Calculated properties

DFT-r2SCAN run on Al2Ti (Immm) finished: cell volume (6 atoms) = 96.61 Å³